Calculated properties

Compound  Symmetry  Case  Functional  Result
D019 Co₃Mo  -  Co 2p, reference: CoTe2, in space group 164  r2SCAN  Fermi-referenced EB 778.31 eV; core-level ΔEb 0.25 eV; core-level shift in the initial-state approximation 0.63 eV; final-state contribution to the CLS -0.38 eV
TaW7  Im-3m  Ta 4f7/2 core level  HSE06  Fermi-referenced EB 22.03 eV